Simulation summary

r2SCAN run on ZnCu5Y6 (Cmmm, orthorhombic) finished: 4d-projected electron count per Y site in the occupied bands = 2.3, occupied Y 4d band centre relative to E_F = -1.95 eV, 3d-projected electron count per Cu site in the occupied bands = 9.7, occupied Cu 3d band centre relative to E_F = -3.15 eV, 3d-projected electron count per Zn site in the occupied bands = 9.9, occupied Zn 3d band centre relative to E_F = -7.30 eV